- PtCu<sub>4</sub>Co<sub>3</sub> (P3m1): WC (remark: another spin order may be lower) magnetic moment per formula unit 4.85 μB